First-principles data

Ca2Pd6B (Fm-3m) by phonons alone in r²SCAN, at 300 K => electron mean free path λ at room temperature (r2SCAN) 29.3 nm
1T-TiTe2 (P-3m1) by phonons alone in r²SCAN, at 300 K (remark: relaxed again to a c axis 7% longer than its try's) => electron mean free path λ at room temperature (r2SCAN) 4.6 nm
Ni2Be3Si (R3m) by phonons alone in r²SCAN, at 300 K => electron mean free path λ at room temperature (r2SCAN) 8.5 nm